{"formula": "W2Ba2N5", "sg": "C2/m, no. 12", "xc": "DFT (r2SCAN)", "magnetic moment [μB/formula unit]": 0.00}
{"formula": "Nb2Ti3Ge3", "sg": "Cm, no. 8", "xc": "DFT (r2SCAN)", "net moment [μB/formula unit]": 0.00}
{"formula": "RuGdAsO", "sg": "P4/nmm, no. 129", "xc": "DFT (r2SCAN)", "net moment per formula unit [μB]": 0.00}
{"formula": "BiCdWO4(AsO4)", "sg": "I-4", "xc": "hybrid DFT (HSE06)", "magnetic moment [μB per formula unit]": 0.00}